First-principles data

compound  symmetry  system  functional  result
Pt4CuZn  P4/mmm  -  r²SCAN  reflectance at 450 nm 58 %; reflectance at 550 nm 66 %; reflectance at 633 nm 69 %; reflectance at 650 nm 69 %
chalcopyrite ZnGeSb2  I-42d  at a temperature of 300 K  r2SCAN+rVV10  cubic anharmonic force as a percentage of the harmonic force at classical thermal displacements 18; 4ph percentage of the scattering rate of heat-carrying modes 14; percent of lattice heat conduction due to interband phonon tunneling 1
Fd-3m Ge(110) on a Pnma SrHfO3(010) substrate, coincidence cell 4  -  -  r2SCAN+rVV10  work of separation W_sep 0.899 J/m²; shortest nearest-neighbour distance across the interface 1.92 Å; interface dipole 1.50 eV
tetragonal Ca3Ag2In  P4/mmm  -  r²SCAN  E_f -0.38 eV per atom